First-principles data

Formula  Space group  Case  Method  Remark  Magnetic moment [Bohr magnetons per atom]  experimental value
rhombohedral LaMg3Ni8  R3m, No. 160  -  r²SCAN  -  0.14  -
trigonal MnRh3Al2  P-3m1, No. 164  -  r²SCAN  -  0.76  -
monoclinic Ba5Ru2O9(O2)  C2/c, No. 15  -  r²SCAN  -  0.00  -
monoclinic Rb2NpO2Cl4  C2/m, No. 12  -  r2SCAN+U  -  0.11  -
monoclinic BaMn(PO4)F2  P2_1/c, No. 14  -  r2SCAN+U  -  0.00  -
Zr4TlC2  P63/mmc  -  r²SCAN  -  0.00  -
VO(PO4)  P4/n  -  r2SCAN+rVV10  -  0.00  -
monoclinic CaLa3Fe4O12  Pm, No. 6  -  r2SCAN+U  -  0.00  -
Nowotny chimney-ladder Mn15Si26  -  -  vdW-DF3-opt2  -  0.00  -
triclinic Sr6MnIn(BO3)6  P-1, No. 2  -  r2SCAN+U  -  0.12  -
rhombohedral Fe6Si  R-3m, No. 166  -  r²SCAN  -  2.12  -
CrPO5  P4/n  sheet, 2 layers  optPBE-vdW  -  0.14  -
orthorhombic SrRuO3 (SRO)  Cmcm, No. 63  -  r²SCAN  -  0.00  SrRuO3 (orthorhombic): saturation moment per atom = 0.28 μB (low temperature)
YScCr2B8  Pmc21  -  r²SCAN  -  0.00  -
Sr2CrNbO6  C2/m  +3% uniaxial strain along [010]  WC  not the ground state  0.30  -
cubic VCrMnGe  F-43m, No. 216  -1.2% [110] uniaxial strain  r²SCAN  doubtful  0.50  -
cubic perovskite potassium manganese fluoride  -  -  r2SCAN+U  -  0.00  -
tetragonal BeGa2Te2  I4_1/amd, No. 141  -  r2SCAN+rVV10  -  0.00  -
Li3EuBi2S6  C2/m  -  PBEsol  -  0.51  -
inverse spinel magnesium gallate  P4_122, No. 91  -  r²SCAN  -  0.00  -
orthorhombic Zr6InGa3  Cmcm, No. 63  -  r²SCAN  -  0.00  -
La2FeO4  I4/mmm  -  HSE06  -  0.55  -
monoclinic MgCd2Se2S  Cc, No. 9  -  r²SCAN  -  0.00  -
Be19B2C9  P63mc  -  PBEsol  -  0.00  -
Pb2Gd22O35  P2/m  -  r²SCAN  the magnetic order is undecided  0.24  -
orthorhombic Hf3CuZn3  Imm2, No. 44  -  r²SCAN  -  0.06  -
orthorhombic Sc6ZrTi  Pmm2, No. 25  -  HSE06  -  0.46  -
Cu2ZnGeSe2S2  C2  -  r²SCAN  -  0.00  -
monoclinic NaFeVSe3  P2_1/m, No. 11  -  r²SCAN  -  0.31  -
Cr3Ir7  C2/m  -  r²SCAN  -  0.00  -
cubic MnCo7  Fm-3m, No. 225  -  OFR2  -  1.75  -
hexagonal TaRu7  P-6m2, No. 187  -  r²SCAN  -  0.00  -